Formula  Space group  System  Method  Remark  Result
BaCa(CO3)2  C2/c  -  r2SCAN meta-GGA  -  effective mass of holes in the b direction 1.9 mₑ; [101] hole mass 2.3 mₑ; effective mass of holes at an angle of 12° to [10−1] 11 mₑ
cubic spinel MgV2O4  -  +0.8% uniaxial strain parallel to [001]  SevenNet-0 (machine-learned potential)  not the ground state  lowest optical-branch frequency at the BZ center (negative for an imaginary mode) -70.87 cm^-1
CoCrWO6  P42nm  -  r²SCAN+U  -  shear modulus μ 118 GPa; E 302 GPa; Poisson's coefficient ν 0.27; crystal density 7.18 g/cm³; modulus of hydrostatic compression 221 GPa; universal elastic anisotropy index 1.7
half-Heusler YPtSb  -  Sb-site Te, defect formation energy minimized over growth conditions  r²SCAN with HSE06 band edges  further charges may be stable  E_form (EF at midgap) 0.70 eV
Y5ScRu6  Immm  -  r2SCAN meta-GGA  -  volume-normalized absorption cross section of a small nanosphere in water (400–700 nm) 19 μm²/μm³; volume-normalized absorption cross section of a small nanosphere in water (700–1350 nm) 8.9 μm²/μm³
CoPtCu  I4mm  (1 0 0) surface, 4.0 Å thick film  HSE06 hybrid DFT  -  computed band gap 0.00 eV
C9H9CrNO7  Cc  -  r²SCAN+rVV10  -  energy above the convex hull 318 meV atom⁻¹; cohesion energy 4.95 eV per atom; crystal density 1.70 g/cm³
Au2Al2SSe3  C2  -  GGA-PBEsol  -  incompressibility 40 GPa